crystal	space group	functional	result
Sn2HfZrO6	P4/mmm, No. 123	MACE-MPA-0 (machine-learned potential)	unit cell volume 144.6 Å³; number of formula units Z 1
C6H8N2	P2_1/c, No. 14	r2SCAN+rVV10	unit cell volume 555.5 Å³; number of atoms in the cell 64; volume per atom 8.680 Å³
rock-salt rubidium hydride	-	GGA-PBEsol	unit cell volume 208.1 Å³; number of formula units Z 4
TlY3O6	Ia-3	HSE	unit cell volume (80 atoms) 1188 Å³
Ca2TiRh3	R-3m	GGA-PBEsol	unit cell volume (hexagonal axes) 322.4 Å³; number of atoms in the cell 18; volume per atom 17.91 Å³
CoNiGa2	Fm-3m	r²SCAN	unit cell volume (Z = 4) 191.0 Å³
CsTaSe3	P6_3/mmc, No. 194	HSE	unit cell volume 317.1 Å³; number of formula units Z 2; volume per atom 31.71 Å³
Ac4N2O2BrCl	C222	DFT-LDA	unit cell volume (20 atoms) 454.8 Å³
Si3Se2O4	C2, No. 5	GGA-PBE	unit cell volume (Z = 2) 326.8 Å³; volume per atom 18.15 Å³
lithium niobate-type magnesium titanate	-	rigid-ion Morse (force field)	unit cell volume (hexagonal axes) 308.6 Å³; number of atoms in the cell 30
RbTlAu2I4	I222, No. 23	HSE	unit cell volume 697.5 Å³; number of formula units Z 2
Fe8Co2Ga	C2/m, No. 12	r²SCAN	unit cell volume (Z = 2) 258.9 Å³
Ca3BiPAs2	P-6m2, No. 187	MACE-MPA-0 (machine-learned potential)	unit cell volume 251.0 Å³; number of atoms in the cell 7
Hf2OsCd	P4/nmm, No. 129	r²SCAN	unit cell volume 154.3 Å³; number of formula units Z 2
LiScHf5Zr14O39	P1, No. 1	r²SCAN	unit cell volume 704.4 Å³; number of formula units Z 1
Cd2Zn4S2Te3Se	Cm, No. 8	r²SCAN	unit cell volume 635.1 Å³; number of atoms in the cell 24; volume per atom 26.46 Å³
Y3IrPd2Tl3	P-62m, No. 189	r²SCAN	unit cell volume (Z = 1) 199.3 Å³; volume per atom 22.14 Å³
NaLuHf2O6	Pmc2_1, No. 26	r2SCAN+rVV10	unit cell volume 243.2 Å³; number of formula units Z 2
Zr2Ge	I4/mmm, No. 139	r²SCAN	unit cell volume (12 atoms) 240.0 Å³
C15H13FN2S	P-1, No. 2	r2SCAN+rVV10	unit cell volume (Z = 2) 615.7 Å³
Sb3S2	I4/mmm, No. 139	optB88-vdW	unit cell volume 252.8 Å³; number of atoms in the cell 10; volume per atom 25.28 Å³
SrAl2C2	P-3m1, No. 164	rSCAN	unit cell volume 70.48 Å³; number of atoms in the cell 5; volume per atom 14.10 Å³
BaPb2As2O8	P1, No. 1	SevenNet-l3i5 (machine-learned potential)	unit cell volume 212.5 Å³; number of atoms in the cell 13
Ni6Cu2AgIn3	P-6m2, No. 187	PET-OMat-S (machine-learned potential)	unit cell volume (12 atoms) 191.9 Å³; volume per atom 16.00 Å³